First-principles data

With GGA-PBE, we obtain for Ga4PNAs2 (space group Pm) a conventional cell volume (Z = 1) of 158.3 Å³ and a volume per atom of 19.79 Å³. Calculations on zirconium titanium bismuth phosphide (Zr3TiBi2P2) (space group P3m1) with HSE yield a volume of the conventional unit cell of 166.4 Å³, a number of formula units Z of 1 and a volume per atom of 20.80 Å³. Calculations on Na5Ge4Cl (space group P-42m) with GGA-PBE yield a conventional cell volume (10 atoms) of 282.9 Å³. Calculations on Zn6SeTe5 (space group R3) with MACE-MPA-0+D3(BJ) (machine-learned potential) yield a unit-cell volume (hexagonal axes) of 992.2 Å³, a number of formula units Z of 3 and a volume per atom of 27.56 Å³.